{"formula": "YSi3N5", "sg": "#19", "case": "N on the Si site, 4a site at (0.03, 0.66, 0.84)", "xc": "r²SCAN with HSE06 band edges", "remark": "further charges may be stable", "ZPL (e⁻ capture at q = +1) [eV]": 2.88, "Franck–Condon relaxation energy on electron trapping by the +1 charge state [eV]": 0.76, "mean phonon energy of the q → q − 1 electron-capture transition with q = +1 [meV]": 98, "classical NMP barrier (e⁻ capture, initial charge state +1) [eV]": 1.48, "peak photon energy emitted if electron capture by the +1 charge state is radiative [eV]": 2.12, "PL FWHM (300 K, electron capture, initial charge +1) [eV]": 0.66}
{"formula": "Cu2SiS3", "sg": "#36", "case": "Cu on the Si site", "xc": "DD-RSH-CAM", "zero-phonon line for hole capture in charge state -3 [eV]": 2.82, "Franck–Condon relaxation energy on hole trapping by the -3 charge state [eV]": 0.18, "mean energy of the phonons coupled to hole capture by a centre of charge -3 [meV]": 42, "Huang–Rhys factor (lower bound) for hole capture in the -3 charge state": 4.2, "classical activation energy for non-radiative capture of a hole by the defect with charge -3 [eV]": 9.79, "PL peak position for radiative hole capture by the -3 charge state [eV]": 2.64}
{"formula": "CsErCdTe3", "sg": "#63", "case": "Er-site Zr", "xc": "r²SCAN+rVV10 with HSE06 band edges", "zero-phonon line for hole capture in charge state 0 [eV]": 1.13, "Franck–Condon relaxation energy on hole trapping by the 0 charge state [eV]": 0.26, "mean energy of the phonons coupled to hole capture by a centre of charge 0 [meV]": 15, "Huang–Rhys factor (lower bound) for hole capture in the 0 charge state": 17.8, "classical activation energy for non-radiative capture of a hole by the defect with charge 0 [eV]": 0.70, "PL peak position for radiative hole capture by the 0 charge state [eV]": 0.86}
{"formula": "cubic GaAs", "case": "Ga-site C", "xc": "DD-RSH-CAM", "zero-phonon line for hole capture in charge state 0 [eV]": 1.06, "Franck–Condon relaxation energy on hole trapping by the 0 charge state [eV]": 0.20, "mean energy of the phonons coupled to hole capture by a centre of charge 0 [meV]": 26, "Huang–Rhys factor (lower bound) for hole capture in the 0 charge state": 7.6, "classical activation energy for non-radiative capture of a hole by the defect with charge 0 [eV]": 0.94, "PL peak position for radiative hole capture by the 0 charge state [eV]": 0.86}
{"formula": "ε-MoO3", "case": "Mo-site Ho", "xc": "HSE06 hybrid DFT", "zero-phonon line for hole capture in charge state -1 [eV]": 2.31, "mean energy of the phonons coupled to hole capture by a centre of charge -1 [meV]": 53}
{"formula": "Hf3GeO8", "sg": "#215", "case": "Hf-site Al", "xc": "r²SCAN with HSE06 band edges", "ZPL (e⁻ capture at q = 0) [eV]": 4.76, "Franck–Condon relaxation energy on electron trapping by the 0 charge state [eV]": 1.51, "mean phonon energy of the q → q − 1 electron-capture transition with q = 0 [meV]": 55, "S (Huang–Rhys, lower bound) for e⁻ capture at q = 0": 27.7, "classical NMP barrier (e⁻ capture, initial charge state 0) [eV]": 1.75, "peak photon energy emitted if electron capture by the 0 charge state is radiative [eV]": 3.25}
{"formula": "Zr3O3N2", "sg": "Cm", "case": "C on N's site, site 2a at 0.09 0 0.18", "xc": "r²SCAN with HSE06 band edges", "remark": "further charges may be stable", "ZPL (e⁻ capture at q = 0) [eV]": 2.59, "Franck–Condon relaxation energy on electron trapping by the 0 charge state [eV]": 0.68, "mean phonon energy of the q → q − 1 electron-capture transition with q = 0 [meV]": 59, "S (Huang–Rhys, lower bound) for e⁻ capture at q = 0": 11.6, "peak photon energy emitted if electron capture by the 0 charge state is radiative [eV]": 1.91}
{"formula": "bixbyite In2O3", "case": "O vacancy", "xc": "DD-RSH-CAM", "remark": "further charges may be stable", "zero-phonon line for hole capture in charge state +1 [eV]": 3.25, "Franck–Condon relaxation energy on hole trapping by the +1 charge state [eV]": 0.62, "mean energy of the phonons coupled to hole capture by a centre of charge +1 [meV]": 49, "Huang–Rhys factor (lower bound) for hole capture in the +1 charge state": 12.6, "classical activation energy for non-radiative capture of a hole by the defect with charge +1 [eV]": 2.80, "PL peak position for radiative hole capture by the +1 charge state [eV]": 2.63}
{"formula": "C6H12O2", "sg": "P-1", "case": "Cl on O's site, site 2i at 0.37 0.2 0.49", "xc": "r²SCAN+rVV10 with HSE06 band edges", "ZPL (e⁻ capture at q = +1) [eV]": 4.32, "Franck–Condon relaxation energy on electron trapping by the +1 charge state [eV]": 0.79, "mean phonon energy of the q → q − 1 electron-capture transition with q = +1 [meV]": 115, "classical NMP barrier (e⁻ capture, initial charge state +1) [eV]": 3.97, "peak photon energy emitted if electron capture by the +1 charge state is radiative [eV]": 3.53, "PL FWHM (300 K, electron capture, initial charge +1) [eV]": 0.72}
{"formula": "Sr2(CN2)Cl2", "sg": "#12", "case": "Cl-site S", "xc": "r²SCAN with HSE06 band edges", "ZPL (e⁻ capture at q = 0) [eV]": 4.12, "Franck–Condon relaxation energy on electron trapping by the 0 charge state [eV]": 0.93, "mean phonon energy of the q → q − 1 electron-capture transition with q = 0 [meV]": 33, "S (Huang–Rhys, lower bound) for e⁻ capture at q = 0": 28.3, "classical NMP barrier (e⁻ capture, initial charge state 0) [eV]": 2.74, "peak photon energy emitted if electron capture by the 0 charge state is radiative [eV]": 3.19}
{"formula": "Mg2InSbN4", "sg": "#31", "case": "Mg on the In site", "xc": "r²SCAN with HSE06 band edges", "ZPL (e⁻ capture at q = 0) [eV]": 1.68, "Franck–Condon relaxation energy on electron trapping by the 0 charge state [eV]": 0.40, "mean phonon energy of the q → q − 1 electron-capture transition with q = 0 [meV]": 56, "S (Huang–Rhys, lower bound) for e⁻ capture at q = 0": 7.3, "classical NMP barrier (e⁻ capture, initial charge state 0) [eV]": 1.01, "peak photon energy emitted if electron capture by the 0 charge state is radiative [eV]": 1.28}
{"formula": "BeCN2", "sg": "I-4m2", "case": "interstitial H", "xc": "r²SCAN with HSE06 band edges", "ZPL (e⁻ capture at q = 0) [eV]": 2.59, "Franck–Condon relaxation energy on electron trapping by the 0 charge state [eV]": 0.72, "mean phonon energy of the q → q − 1 electron-capture transition with q = 0 [meV]": 114, "S (Huang–Rhys, lower bound) for e⁻ capture at q = 0": 6.3, "classical NMP barrier (e⁻ capture, initial charge state 0) [eV]": 1.22, "peak photon energy emitted if electron capture by the 0 charge state is radiative [eV]": 1.87}
{"formula": "SrLaGaO4", "sg": "#107", "case": "O-site N, Wyckoff 4b, (x, y, z) = (0, 0.5, 0.15)", "xc": "r²SCAN with HSE06 band edges", "remark": "further charges may be stable", "ZPL (e⁻ capture at q = 0) [eV]": 2.74, "Franck–Condon relaxation energy on electron trapping by the 0 charge state [eV]": 0.96, "mean phonon energy of the q → q − 1 electron-capture transition with q = 0 [meV]": 53, "S (Huang–Rhys, lower bound) for e⁻ capture at q = 0": 18.1, "peak photon energy emitted if electron capture by the 0 charge state is radiative [eV]": 1.79}
{"formula": "Sr3AlSb3", "sg": "Cmce", "case": "interstitial Sr", "xc": "r²SCAN+rVV10 with HSE06 band edges", "remark": "further charges may be stable", "zero-phonon line for hole capture in charge state +1 [eV]": 0.86, "Franck–Condon relaxation energy on hole trapping by the +1 charge state [eV]": 0.11, "PL peak position for radiative hole capture by the +1 charge state [eV]": 0.75, "full width at half maximum of the emission band at 300 K for hole capture at charge +1 [eV]": 0.18}
{"formula": "21R-SiC", "case": "Si self-interstitial", "xc": "r²SCAN with HSE06 band edges", "remark": "further charges may be stable", "zero-phonon line for hole capture in charge state +3 [eV]": 1.49, "Franck–Condon relaxation energy on hole trapping by the +3 charge state [eV]": 0.19, "mean energy of the phonons coupled to hole capture by a centre of charge +3 [meV]": 92, "Huang–Rhys factor (lower bound) for hole capture in the +3 charge state": 2.0, "classical activation energy for non-radiative capture of a hole by the defect with charge +3 [eV]": 2.25, "PL peak position for radiative hole capture by the +3 charge state [eV]": 1.30}
{"formula": "zinc-blende AlAs", "case": "Al on the As site", "xc": "HSE06 hybrid DFT", "zero-phonon line for hole capture in charge state -1 [eV]": 1.13, "Franck–Condon relaxation energy on hole trapping by the -1 charge state [eV]": 0.32, "mean energy of the phonons coupled to hole capture by a centre of charge -1 [meV]": 37, "Huang–Rhys factor (lower bound) for hole capture in the -1 charge state": 8.6, "classical activation energy for non-radiative capture of a hole by the defect with charge -1 [eV]": 0.50, "PL peak position for radiative hole capture by the -1 charge state [eV]": 0.80}
{"formula": "Na2PtH6", "sg": "#225", "case": "Na-site Ag", "xc": "r²SCAN with HSE06 band edges", "ZPL (e⁻ capture at q = +1) [eV]": 3.37, "Franck–Condon relaxation energy on electron trapping by the +1 charge state [eV]": 2.40, "mean phonon energy of the q → q − 1 electron-capture transition with q = +1 [meV]": 62, "classical NMP barrier (e⁻ capture, initial charge state +1) [eV]": 0.10}
{"formula": "BaAg2MgV2O8", "sg": "#147", "case": "Ag vacancy", "xc": "r²SCAN with HSE06 band edges", "remark": "further charges may be stable", "ZPL (e⁻ capture at q = 0) [eV]": 3.49, "Franck–Condon relaxation energy on electron trapping by the 0 charge state [eV]": 1.09, "mean phonon energy of the q → q − 1 electron-capture transition with q = 0 [meV]": 51, "S (Huang–Rhys, lower bound) for e⁻ capture at q = 0": 21.5, "peak photon energy emitted if electron capture by the 0 charge state is radiative [eV]": 2.40}
{"formula": "ordered Mg0.75Cd0.125Zn0.125O", "sg": "#123", "case": "O-site N, crystallographic site 2f, (x, y, z) = (0, 0.5, 0)", "xc": "r²SCAN with HSE06 band edges", "ZPL (e⁻ capture at q = 0) [eV]": 1.83, "Franck–Condon relaxation energy on electron trapping by the 0 charge state [eV]": 0.68, "mean phonon energy of the q → q − 1 electron-capture transition with q = 0 [meV]": 71, "S (Huang–Rhys, lower bound) for e⁻ capture at q = 0": 9.6, "classical NMP barrier (e⁻ capture, initial charge state 0) [eV]": 0.48, "peak photon energy emitted if electron capture by the 0 charge state is radiative [eV]": 1.15}
{"formula": "LaSbS2Br2", "sg": "#14", "case": "Sb-site Te, reduced coordinates (0.23, 0.05, 0.96), position 4e", "xc": "r²SCAN+rVV10 with HSE06 band edges", "zero-phonon line for hole capture in charge state 0 [eV]": 1.53, "Franck–Condon relaxation energy on hole trapping by the 0 charge state [eV]": 0.83, "mean energy of the phonons coupled to hole capture by a centre of charge 0 [meV]": 17, "Huang–Rhys factor (lower bound) for hole capture in the 0 charge state": 49.3, "classical activation energy for non-radiative capture of a hole by the defect with charge 0 [eV]": 0.15, "PL peak position for radiative hole capture by the 0 charge state [eV]": 0.70}
{"formula": "In(NO3)3", "sg": "Cc", "case": "O vacancy, site 4a at 0.52 0.47 0.71", "xc": "r²SCAN with HSE06 band edges", "remark": "further charges may be stable", "ZPL (e⁻ capture at q = +1) [eV]": 4.29, "Franck–Condon relaxation energy on electron trapping by the +1 charge state [eV]": 2.01, "mean phonon energy of the q → q − 1 electron-capture transition with q = +1 [meV]": 99, "classical NMP barrier (e⁻ capture, initial charge state +1) [eV]": 0.65, "peak photon energy emitted if electron capture by the +1 charge state is radiative [eV]": 2.28, "PL FWHM (300 K, electron capture, initial charge +1) [eV]": 1.08}
{"formula": "Sr3Al3Ge2SbO14", "sg": "#150", "case": "Sb-site Mn", "xc": "r²SCAN with HSE06 band edges", "remark": "further charges may be stable", "ZPL (e⁻ capture at q = 0) [eV]": 3.98, "Franck–Condon relaxation energy on electron trapping by the 0 charge state [eV]": 0.70, "mean phonon energy of the q → q − 1 electron-capture transition with q = 0 [meV]": 82, "S (Huang–Rhys, lower bound) for e⁻ capture at q = 0": 8.5, "classical NMP barrier (e⁻ capture, initial charge state 0) [eV]": 3.84, "peak photon energy emitted if electron capture by the 0 charge state is radiative [eV]": 3.28}
{"formula": "γ-LiBO2", "case": "O-site N", "xc": "r²SCAN with HSE06 band edges", "ZPL (e⁻ capture at q = 0) [eV]": 5.75, "Franck–Condon relaxation energy on electron trapping by the 0 charge state [eV]": 1.35, "mean phonon energy of the q → q − 1 electron-capture transition with q = 0 [meV]": 120, "S (Huang–Rhys, lower bound) for e⁻ capture at q = 0": 11.2, "classical NMP barrier (e⁻ capture, initial charge state 0) [eV]": 3.60, "peak photon energy emitted if electron capture by the 0 charge state is radiative [eV]": 4.41}
{"formula": "Cd4Al6MoO16", "sg": "#217", "case": "O vacancy, Wyckoff site 24g, x = 0.14, y = 0.14, z = 0.57", "xc": "r²SCAN with HSE06 band edges", "remark": "further charges may be stable", "zero-phonon line for hole capture in charge state +1 [eV]": 2.90, "Franck–Condon relaxation energy on hole trapping by the +1 charge state [eV]": 1.58, "mean energy of the phonons coupled to hole capture by a centre of charge +1 [meV]": 46, "classical activation energy for non-radiative capture of a hole by the defect with charge +1 [eV]": 0.27, "PL peak position for radiative hole capture by the +1 charge state [eV]": 1.32, "full width at half maximum of the emission band at 300 K for hole capture at charge +1 [eV]": 0.75}